According to HSE06, Hf2ZrPt3Ni3Zn3 (Imm2) (remark: doubtful: the cell and its end members may not have kept one structure) has a mixing enthalpy with respect to F-43m HfPtNiZn and F-43m ZrPtNiZn of 0.096 meV per atom.